Simulation summary

- Sr-Rh-Ir compound Sr<sub>2</sub>RhIr [Amm2]: r2SCAN 450 nm reflectance 43 %, 550 nm reflectance 43 %, 633 nm reflectance 42 %, 650 nm reflectance 41 %
- potassium indium telluride K<sub>2</sub>InTe<sub>2</sub> [Cmc2<sub>1</sub>]: r2SCAN+rVV10 mean energy of the filled tellurium 5s states measured from the Fermi level -11.23 eV, Te 5p orbital occupancy per atom 4.8, mean energy of the filled tellurium 5p states measured from the Fermi level -2.61 eV
- C<sub>16</sub>H<sub>14</sub>N<sub>2</sub>O<sub>4</sub>Zn [P-1]: r2SCAN+rVV10 mean N Bader volume 13.6 Å³, mean H Bader volume 6.2 Å³, mean Zn Bader volume 9.7 Å³, mean C Bader volume 9.9 Å³, mean O Bader volume 17.1 Å³
- Ba-Hg compound Ba<sub>2</sub>Hg [I4/mmm]: Eliashberg theory (on r2SCAN's linear response, with PBEsol's spin-orbit correction) r2SCAN electronic specific heat coefficient γ, including any spin-orbit correction 8.85 mJ/(mol K²), superconducting transition temperature from anisotropic Eliashberg theory in r2SCAN, including any correction for spin-orbit coupling 0.0 K, r2SCAN electron-phonon coupling constant λ including any spin-orbit correction 0.36, isotropic Eliashberg T<sub>c</sub> (r2SCAN, SOC-corrected where applicable) 0.0 K, twice the first moment of the Eliashberg function α²F(ω) 16.1 meV², ω<sub>log</sub> (r2SCAN, with any SOC correction) 5.8 meV
- potassium sodium cobalt hydride K<sub>2</sub>NaCoH<sub>6</sub> [Fm-3m]: r2SCAN nearest-neighbour Co–H distance 1.57 Å, nearest-neighbour Na–H distance 2.35 Å, nearest-neighbour K–H distance 2.80 Å
- tetragonal TbRh2B2C [I4/mmm, #139]: r2SCAN unscreened Drude plasma energy 4.72 eV, minimum principal-axis bare plasma energy ħω_p,min 4.39 eV, lowest plasmon frequency 14.70 eV, solar absorptance α<sub>s</sub> (opaque) 45 %, visible light transmission (VLT) through a 10 nm film 25 %, hyperbolic bandwidth 0.00 eV
- In<sub>2</sub>AlGaSbAs<sub>3</sub> [Cm]: rev-vdW-DF2 volume per atom 28 A^3/atom
- Fe2Ni5Cu [I4/mmm]: r2SCAN+SOC orbital contribution to the Cu magnetic moment with spins oriented along the c axis 0.006 Bohr magnetons, Cu orbital moment for magnetization along the a axis 0.005 Bohr magnetons
- manganese iridium cobalt germanide MnIrCoGe [F-43m]: HSE06 (remark: without LO-TO splitting) ω<sub>max</sub>(Γ) 261 1/cm
- KNaPuSe3 [P21/m]: r2SCAN+rVV10 volume per atom 28 A^3/atom
- Mg2CdZnSe4 [Cm], -0.8% biaxial strain in the (001) plane: PBEsol volume per atom 25 A^3/atom
- LiTl2ScF6 [Fm-3m]: r2SCAN volume per atom 14 A^3/atom
- manganese chromium oxide Mn<sub>5</sub>CrO<sub>8</sub> [C2/m]: r2SCAN+U and HSE06 strongest infrared line wavenumber 478 1/cm, highest infrared intensity among the vibrational modes 1410 km/mol, total IR intensity 9172 km/mol, highest LO frequency of the IR-active modes 703 1/cm
- barium iridium oxide Ba<sub>3</sub>Ir<sub>2</sub>O<sub>9</sub> [R-3c], (01-12) face: r2SCAN surface energy 0.5 J/m^2
- lanthanum titanium sulfide La<sub>2</sub>TiS<sub>5</sub> [Pnma]: r2SCAN stiffness matrix element C<sub>44</sub> 56.0 GPa, stiffness matrix element C<sub>55</sub> 35.5 GPa, stiffness matrix element C<sub>66</sub> 56.6 GPa
- Mg<sub>2</sub>InSbO<sub>6</sub> [R3], T = 600 K: r2SCAN phonon thermal conductivity (κ<sub>ph</sub>) 5.3 W/(m K), phonon thermal conductivity of the isotopically pure crystal 5.3 W/(m K), lattice thermal conductivity including grain-boundary scattering (100 nm grains) 3.7 W/(m K), thermal diffusivity due to phonons 1.5 mm²/s, isochoric heat capacity Cv 3.41 MJ/(m³ K), heat-capacity-weighted phonon–phonon linewidth in per cent of frequency 2.7
- F-43m GaAs(100) with a F-43m BeTe(100) overlayer, coincidence cell 2: r2SCAN+rVV10 with dielectric-dependent hybrid r2SCAN band edges (remark: this method missed its lab check) barrier height for electrons going from GaAs to BeTe 1.32 eV
- YAgSn [P63mc]: r2SCAN heat of formation -0.7 eV/atom
- strontium nitride hydride (Sr<sub>2</sub>NH) [R-3m], (11-20) face, 13.2 Å slab: HSE06 surface electron affinity χ 1.2 eV
- GaSb(100) contacted by Pt<sub>2</sub>Ge: r2SCAN with HSE06 band edges (remark: this method failed a lab check: a barrier's change between two contacts on one III–V crystal; this method failed a lab check: a barrier's change between two nitrides or other such compounds on Si or Ge) electron barrier height 0.42 eV, hole barrier height 0.11 eV
- amorphous Sb<sub>36</sub>Ge<sub>28</sub>Se<sub>36</sub>: r2SCAN+rVV10 (remark: a learned potential made the glass) specific mass 5.30 g cm⁻³
- Ru2Br5Cl [Amm2]: r2SCAN+rVV10 volume per atom 26 A^3/atom
- U-Au-Sn compound UAu<sub>2</sub>Sn [R-3m], point defect Bi<sub>Sn</sub>, site fraction 1/8: PBEsol average DOS within approximately ±0.4 eV of the Fermi level 1.753 states/eV per atom, total magnetization of the cell 0.000 Bohr magnetons, maximum site-projected spin moment 2.078 Bohr magnetons
- Co-Zn compound Co<sub>5</sub>Zn [C2/m]: r2SCAN stiffness matrix element C<sub>11</sub> 246 GPa, stiffness matrix element C<sub>12</sub> 167 GPa, stiffness matrix element C<sub>13</sub> 156 GPa, stiffness matrix element C<sub>22</sub> 331 GPa, stiffness matrix element C<sub>23</sub> 81.4 GPa, stiffness matrix element C<sub>33</sub> 315 GPa
- zinc-blende indium nitride, point defect Mg<sub>In</sub>, atomic chemical potentials pinned by the products of host decomposition: r2SCAN with HSE06 band edges formation energy at the VBM for charge state 0 1.74 eV, formation energy at the VBM for charge state -1 1.89 eV
- ZnSn(BO<sub>3</sub>)<sub>2</sub> [R-3]: HSE06 calculated minimum vertical gap between the valence and conduction bands 5.54 eV, calculated band-gap energy (incl. SOC) 5.14 eV, calculated min. direct gap (incl. SOC) 5.54 eV
- Cs<sub>3</sub>As<sub>2</sub>Cl<sub>9</sub> [P-3m1]: r2SCAN+rVV10 Kurtz–Perry effective second-harmonic generation coefficient d<sub>KP</sub> 0.00 pm/V, maximum second-order NLO coefficient d for co-polarized fundamental and SH waves 0.00 pm/V
- Cd<sub>4</sub>AsTe<sub>2</sub>I [I-42m]: r2SCAN+rVV10 volume per atom 34 A^3/atom
- rubidium zinc plutonium oxide Rb<sub>2</sub>ZnPu<sub>3</sub>O<sub>12</sub> [P-1]: r2SCAN+U fully spin-polarised energy range at the top of the valence band 0.37 eV, spin splitting between the conduction band edges 0.13 eV
- CdI2-type hafnium diselenide, +1% strain applied along the [0001] axis: LDA calculated E<sub>gap</sub> 0.4 eV; vs observed: HfSe2 (P-3m1): band gap 1.13 eV (n-type)
- MnV4S8 [P63/mmc]: r2SCAN rigidity modulus 45.9 GPa, Young's modulus (Y) 110 GPa, Poisson coefficient 0.19, volumetric mass density 3.84 g cm⁻³, bulk modulus 54.2 GPa, universal anisotropy factor A<sub>U</sub> 0.96
- titanium monoselenide (TiSe) [Pnma], (110) face, 7.5 Å slab: PBEsol calculated E<sub>gap</sub> 0.0 eV